Simulation summary

Crystal & Symmetry & System & Functional & Remark & Result \\
\hline
Ni$_{7}$AlSb$_{2}$P$_{2}$ & #139 & - & r²SCAN & - & aluminum electric field gradient (V$_{zz}$) -0.22 ×10²¹ V/m²; asymmetry parameter of the electric field gradient at Al 0.00; Al quadrupolar coupling magnitude 0.791 MHz; Al NQR frequency ν$_{NQR}$ (highest line) 0.237 MHz; antimony electric field gradient (V$_{zz}$) 5.03 ×10²¹ V/m²; asymmetry parameter of the electric field gradient at Sb 0.00 \\
CaScNpO6 & P-31c & - & r²SCAN shifted to the HSE06 gap & - & ordinary refractive index at 589 nm 2.21; n$_{c}$(589 nm) 2.01 \\
MgZr$_{3}$Cu$_{4}$ & #139 & - & r²SCAN & - & elastic stiffness constant C$_{11}$ 162 GPa; elastic stiffness constant C$_{12}$ 81.5 GPa; elastic stiffness constant C$_{13}$ 102 GPa; elastic stiffness constant C$_{33}$ 153 GPa; elastic stiffness constant C$_{44}$ 41.7 GPa; elastic stiffness constant C$_{66}$ 17.1 GPa \\
MgCdZnS$_{3}$ & #1 & - & MACE-MPA-0+D3(BJ) (machine-learned potential) & - & modulus of rigidity (Hill average) 20.56 GPa; E$_{VRH}$ 55.89 GPa; Poisson's ratio (Hill) 0.359; polycrystalline longitudinal sound velocity 5.012 km s⁻¹; polycrystalline transverse sound velocity 2.351 km s⁻¹; Debye temperature Θ$_{D}$ from the average sound velocity 280.4 K \\
Ti$_{8}$GaC$_{4}$ & #87 & - & r²SCAN & - & elastic stiffness constant C$_{16}$ 32.7 GPa \\
La2FePdO6 & C2/m & - & r²SCAN+U & - & average Bader charge of La 2.16 e; average Bader charge of Fe 1.89 e; average Bader charge of Pd 1.21 e; average Bader charge of O -1.23 e \\
Sc5As4Te & Immm & - & r²SCAN & - & E$_{form}$ -1.6 eV/atom \\
ThCr2Si2-type SrCo$_{2}$Si$_{2}$ & - & (103) facet, treated as non-magnetic & r²SCAN & - & electron work function 3.5 eV \\
TiIrAuZn & #99 & - & r²SCAN & - & elastic stiffness constant C$_{11}$ 268 GPa; elastic stiffness constant C$_{12}$ 119 GPa; elastic stiffness constant C$_{13}$ 139 GPa; elastic stiffness constant C$_{33}$ 216 GPa; elastic stiffness constant C$_{44}$ 78.5 GPa; elastic stiffness constant C$_{66}$ 70.3 GPa \\
Gd$_{3}$YO$_{6}$ & #148 & 600 K & r²SCAN & - & force from third-order IFCs as % of that from second-order IFCs at classical thermal displacements 20; Γ$_{4ph}$ as a percentage of Γ$_{total}$ for heat-carrying phonons 6; off-diagonal contribution to lattice thermal conductivity in percent 11 \\
NbPdGa & #194 & - & r²SCAN & - & N_4d(E$_{F}$) of Nb in states/(eV·Nb atom) 0.96; N_4d(E$_{F}$) of Pd in states/(eV·Pd atom) 0.26; N_4s(E$_{F}$) of Ga in states/(eV·Ga atom) 0.054; N_4p(E$_{F}$) of Ga in states/(eV·Ga atom) 0.38 \\
Na$_{2}$ZnSiTe$_{4}$ & #82 & - & HSE & - & E$_{form}$ -0.6 eV/atom \\
La$_{4}$FeZn$_{3}$ & #123 & - & r²SCAN & - & magnetic moment on the iron atom 3.00 μB \\
SmAuO$_{3}$ & #221 & - & PET-OMat-S (machine-learned potential) & - & modulus of rigidity (Hill average) 17.08 GPa; E$_{VRH}$ 49.28 GPa; second-order elastic constant C$_{11}$ 251.2 GPa; second-order elastic constant C$_{12}$ 90.60 GPa; second-order elastic constant C$_{44}$ 0.90 GPa; Poisson's ratio (Hill) 0.443 \\
Rb$_{2}$MnBr$_{3}$Cl & #40 & - & r²SCAN+U+rVV10 & - & mean atomic spin moment of manganese including its induced spin density 5 μB \\
MgPtTaO6 & P42nm & - & r²SCAN & - & phonon free energy F$_{ph}$(50 K) 70 meV/atom; phonon free energy F$_{ph}$(100 K) 68 meV/atom; phonon free energy F$_{ph}$(200 K) 60 meV/atom; phonon free energy F$_{ph}$(298 K) 45 meV/atom; phonon free energy F$_{ph}$(600 K) -36 meV/atom; phonon free energy F$_{ph}$(1000 K) -200 meV/atom \\
lithium hydroxide chloride & #62 & - & r²SCAN & - & mean Bader basin volume V$_{Bader}$ of Li 3.3 Å³; mean Bader basin volume V$_{Bader}$ of O 21.4 Å³; mean Bader basin volume V$_{Bader}$ of H 2.9 Å³; mean Bader basin volume V$_{Bader}$ of Cl 38.6 Å³ \\
Sr3SbBO3 & P63/mmc & Te on Sb's site & r²SCAN with HSE06 band edges & - & zero-phonon transition energy for hole capture by the q = 0 defect 2.65 eV; reorganisation energy λ for hole capture by a centre of charge 0 0.39 eV; mean phonon energy of the q → q + 1 hole-capture transition with q = 0 44 meV; lower bound on the HR factor for hole capture at charge 0 8.9; classical activation barrier to radiationless hole capture at a centre of charge 0 3.23 eV; peak photon energy emitted if hole capture by the 0 charge state is radiative 2.26 eV \\
K$_{4}$P$_{2}$O$_{6}$·4H$_{2}$O & #9 & - & HSE & - & computed energy gap 6.0 eV \\
ordered Hf$_{0.5}$Zr$_{2.5}$Rh$_{2}$Cu & #107 & +3% biaxial strain parallel to (110) & HSE & - & computed energy gap 0.0 eV \\
Mn$_{4}$FeGe$_{3}$ & #162 & Fe$_{Ge}^{0}$ center, 32-atom supercell & AM05 & - & density of states within about 0.4 eV of the Fermi energy 0.703 states/eV per atom; DOS spin polarization near E$_{F}$ -32.06 %; net spin magnetization integrated over the cell 57 μB; maximum site-projected spin moment 3.331 μB \\
ZnSb$_{2}$F$_{8}$ & #12 & - & r²SCAN+rVV10 shifted to the HSE06 gap & - & 589 nm refractive index for polarization 5° off the c-axis 1.66; index of refraction at 589 nm approximately perpendicular to the bc-plane 1.74; refractive index along the b axis at 589 nm 1.74 \\
SnHgCu$_2$Te$_4$(001) & I-42m & - & the study of adsorption in BEEF-vdW (on RPBE's structures) & - & BEEF-vdW error estimate for E$_{ads}$(H) 0.14 eV; BEEF-vdW error estimate for E$_{ads}$(S) 0.09 eV; BEEF-vdW ensemble uncertainty in the adsorption energy difference between H and S 0.10 eV \\
ordered Ir$_{2}$ZnGa$_{0.5}$Al$_{0.5}$ & #123 & - & r²SCAN & - & computed energy gap 0.0 eV \\
ordered Mg$_{0.5}$Zn$_{0.5}$Se & #122 & Li$_{Zn}$ center & r²SCAN+rVV10 with HSE06 band edges & further charges may be stable & N$_{unpaired}$ (q = 0) 1; N$_{unpaired}$ (q = -1) 0.00 \\
CaPtZnAl$_{2}$ & #107 & (100) facet, slab thickness = 10.3 Å & SevenNet-l3i5 (machine-learned potential) & - & surface energy per unit area 0.9 J m⁻² \\
ordered BeTe$_{0.25}$Se$_{0.75}$ & #25 & - & HSE06 with spin-orbit coupling & - & computed energy gap 2.6 eV \\
CePu$_{4}$Co$_{3}$ & #127 & - & r²SCAN & - & spectral width of the indefinite-permittivity range 0.00 eV; average interband contribution to Im(ε) in the 800–2500 nm range 60 \\
InAl$_{2}$N$_{3}$ & #9 & negative charge carriers (e⁻) & r²SCAN + SOC & - & thermopower S with 1e+18 carriers/cm³ at 300 K -316 μV K⁻¹; thermopower S with 1e+19 carriers/cm³ at 300 K -138 μV K⁻¹; thermopower S with 1e+20 carriers/cm³ at 300 K -38 μV K⁻¹ \\
Y$_{2}$ZrPd$_{5}$Al$_{2}$ & #127 & - & r²SCAN & - & spectral width of the indefinite-permittivity range 0.00 eV; average interband contribution to Im(ε) in the 800–2500 nm range 32 \\
SrCaMgAsP & Cmc21 & - & HSE & - & computed energy gap 1.6 eV \\
Fm-3m Co(100) on R-3m MgCN2(01-12) & - & - & r²SCAN+rVV10 with HSE06 band edges & this method failed a lab check: a barrier's change between two metals on one substrate & Schottky barrier height for electrons 2.33 eV; Schottky barrier height for holes 2.69 eV \\